Simulation summary

| compound | symmetry | method | remark | energy of mixing from Mg2Ge and Ca2Ge in the Fm-3m structure [meV/atom] |
|---|---|---|---|---|
| CaMgGe | F-43m | r²SCAN | doubtful: it includes the strain energy of another functional's geometry | -41.72 |